DFT results

Crystal	Symmetry	Theory	Result
C3H3IO2	Cmce, orthorhombic	r2SCAN+rVV10	unit cell volume (72 atoms) 939.5 Å³
ScInAlN3	P3m1, trigonal	PBE	unit cell volume 66.10 Å³; number of atoms in the cell 6; volume per atom 11.02 Å³
Sr2ZnReO6	I4/m, tetragonal	r2SCAN	unit cell volume (20 atoms) 248.0 Å³
Ti3CuZn2	P4/mmm, tetragonal	r2SCAN+rVV10	unit cell volume (6 atoms) 88.92 Å³; volume per atom 14.82 Å³